Simulation summary

[r²SCAN] SrNbO3 in #127: states at the Fermi level = 0.25 per eV per atom